Calculated properties

monoclinic HgZn2Te3 (#9), lithium-on-mercury substitution (LiHg), at the chemical potential limit most favorable to the defect
functional: r2SCAN+rVV10 with HSE06 band edges
ΔHf (EF = E_VBM + Eg/2): 0.04 eV

orthorhombic Tl2(HF2)F (#71)
functional: r2SCAN+rVV10 shifted to the HSE06 gap
long-wavelength index of refraction: 1.84
clamped-ion dielectric permittivity ε(∞): 3.39
n at 589 nm: 1.89
long-wavelength birefringence: 0.102
birefringence at a wavelength of 589 nm: 0.121
Abbe number (νd): 22

hexagonal Ag3Nb7O19 (#176)
functional: r2SCAN+rVV10
crystallographic density Dx: 6.10 g/cm3
energy above the convex hull of competing phases: 34 meV per atom
energy of cohesion: 6.31 eV/atom

orthorhombic Li2Au2SeS (#38), m/n superlattice, m = 1, n = 1
functional: PET-OMAD-S (machine-learned potential)
G_Hill: 9.31 GPa
isotropic Young's modulus in the Voigt–Reuss–Hill (VRH) scheme: 25.08 GPa
max. Γ phonon freq. (computed cell): 414.5 1/cm
VRH Poisson's ratio: 0.346
longitudinal acoustic velocity (polycrystalline average): 2.528 km/s
transverse sound velocity vt of the polycrystalline aggregate: 1.225 km/s

tetragonal NiPt5P (#123)
functional: r²SCAN
minimum platinum–phosphorus bond distance d_min: 2.43 angstrom
minimum nickel–platinum bond distance d_min: 2.74 angstrom

rhombohedral CsCo2PuBr8 (#148)
functional: r2SCAN+U+rVV10
mean atomic volume: 32.5 Å³/atom

rhombohedral Ca2AuO2Br (#166), neutral gold monovacancy (VAu), 24 atoms/cell
functional: HSE06
calculated largest energy gap near the Fermi level: 3.123 eV
calculated highest occupied to lowest unoccupied eigenvalue gap: 0.028 eV
total spin moment ms of the cell: 1 Bohr magnetons
maximum local spin moment: 0.481 Bohr magnetons

rhombohedral CaZnAsH (#166)
functional: r2SCAN+SOC
effective mass of electrons: 0.47 m₀